Calculations on C15 V$_{2}$Zr with GGA-PBE yield a unit cell volume of 398.4 Å³ and a number of atoms in the cell of 24.
With LDA, we obtain for intermetallic ScPdNi$_{4}$ (F$\bar{4}$3m) a unit cell volume of 287.2 Å³, a number of formula units Z of 4 and a volume per atom of 11.97 Å³.
Calculations on the ruthenium boride Ru$_{7}$B$_{3}$ (P6$_{3}$mc) with PET-MAD-S 1.6 (machine-learned potential) yield a unit cell volume (Z = 2) of 226.8 Å³ and a volume per atom of 11.34 Å³.
With r²SCAN, we obtain for Sc$_{5}$Sb$_{2}$Te$_{2}$ (Cmce) a unit cell volume (Z = 4) of 855.7 Å³.